DFT-PBEsol predicts that orthorhombic PbSn₂CdTe₄ [Pmmm] has a cell volume V (8 atoms) of 244.8 Å³.
DFT-r2SCAN predicts that rhombohedral La2NiMnO6 [R-3] has a unit cell volume (hexagonal axes) of 346.2 Å³ and a number of formula units Z of 3.
B3LYP predicts that CdZnSeTe [P3m1] has a unit cell volume of 243.5 Å³, a number of formula units Z of 2 and a volume per atom of 30.43 Å³.
SevenNet-0 (machine-learned potential) gives rhombohedral FeCr₂SnO₆ [R3] a volume of the unit cell (hexagonal axes) of 336.5 Å³, a number of atoms in the cell of 30 and a volume per atom of 11.22 Å³.
SevenNet-0 (machine-learned potential) predicts that hexagonal KLiSe₂ [P6₃/mmc] has a unit cell volume of 224.2 Å³ and a number of formula units Z of 2.
vdW-DF2 gives rhombohedral TiVO₃ [R3c] a cell volume (hexagonal axes) of 325.8 Å³, a number of atoms in the cell of 30 and a volume per atom of 10.86 Å³.
r2SCAN+D3(BJ) predicts that Bi4S3Te3 [P2/m] has a volume of the conventional unit cell of 306.2 Å³ and a number of atoms in the cell of 10.
DFT-HSE06 gives RbKCl2F12 [R-3] a unit cell volume (hexagonal axes) of 751.6 Å³, a number of formula units Z of 3 and a volume per atom of 15.66 Å³.
DFT-PBE gives tetragonal Be₃CoO₄ [I4̄2m] a unit cell volume (Z = 2) of 129.9 Å³ and a volume per atom of 8.117 Å³.
DFT-PBEsol predicts that Mn3FeSi4 [R3] has a unit cell volume (hexagonal axes) of 264.8 Å³, a number of formula units Z of 3 and a volume per atom of 11.03 Å³.
vdW-DF3-opt1 gives LaCuSTe [P21/c] a volume of the unit cell (16 atoms) of 367.5 Å³ and a volume per atom of 22.97 Å³.
rev-vdW-DF2 predicts that trigonal SbBN₂ [P3̄m1] has a unit-cell volume (Z = 2) of 112.8 Å³.
r2SCAN+rVV10 gives monoclinic C₁₆H₁₀F₂N₂ [P2₁/c] a cell volume V (60 atoms) of 562.2 Å³.
r2SCAN+U predicts that rhombohedral MnCO₃ (manganous carbonate) [R3] has a unit-cell volume (hexagonal axes) of 1256 Å³ and a number of atoms in the cell of 120.
DFT-PBE predicts that cubic HoIn₃ [Pm3̄m] has a unit-cell volume (Z = 1) of 99.72 Å³.
DFT-r2SCAN gives alpha-YSF [P4/nmm] a volume of the unit cell (6 atoms) of 97.30 Å³.